Computed values

r²SCAN gives Ti4NbRh5 (P4/mmm) a DOS at EF of 0.66 per eV per atom.
r²SCAN gives Sr3Mg2Zn7 (R-3m) a DOS at EF of 0.44 per eV per atom.
r²SCAN gives Zr6RhP2 (P-62m) a DOS at EF of 0.93 per eV per atom.
r²SCAN gives PtAuZn2 (Cmmm) a DOS at EF of 0.26 per eV per atom.
r2SCAN+rVV10 predicts that SrPdSnSb (Cmcm) has a DOS at EF of 0.45 per eV per atom.
r²SCAN gives Pd2AgBi2 (Immm) a DOS at EF of 0.42 per eV per atom.
r²SCAN predicts that BaRu2Si2 (Fddd) has a DOS at EF of 0.24 per eV per atom.